Computed values

formula & space group & theory & result \\
\hline
SrMgAg2Si2 & C2/m & PET-MAD-S 1.6 (machine-learned potential) & volume of the unit cell (Z = 2) 251.0 Å³; volume per atom 20.92 Å³ \\
Co$_8$BaP$_4$ & I4/m & r2SCAN meta-GGA & volume of the unit cell 343.7 Å³; number of atoms in the cell 26 \\
PtIrBa$_2$S$_6$ & Fm$\bar{3}$m & BLYP & volume of the unit cell 976.5 Å³; number of formula units Z 4 \\
Ta2W3 & R-3m & EAM (force field) & volume of the unit cell (hexagonal axes) 248.7 Å³; number of formula units Z 3 \\
WTi3C4 & P-6m2 & r2SCAN meta-GGA & volume of the unit cell (8 atoms) 85.74 Å³; volume per atom 10.72 Å³ \\
Hf4Al3C6 & P63/mmc & MACE-MPA-0 (machine-learned potential) & volume of the unit cell (26 atoms) 314.1 Å³ \\
Cs3Zn8Sb4As4 & P4/mmm & r2SCAN+rVV10 & volume of the unit cell 537.9 Å³; number of atoms in the cell 19 \\
TiRbSe$_3$ & P$\bar{1}$ & r2SCAN+rVV10 & volume of the unit cell 291.5 Å³; number of formula units Z 2 \\
LiMn3O4 & C2/m & r2SCAN+U & volume of the unit cell (Z = 4) 322.2 Å³ \\
MgLi$_2$GeO$_4$ & C2/m & DFT (PBEsol) & volume of the unit cell 279.0 Å³; number of atoms in the cell 32 \\
CsUP$_2$O$_8$ & C2/m & r2SCAN+U & volume of the unit cell (Z = 2) 445.4 Å³ \\
In$_2$NSb & P3m1 & DFT (PBEsol) & volume of the unit cell 89.74 Å³; number of atoms in the cell 4 \\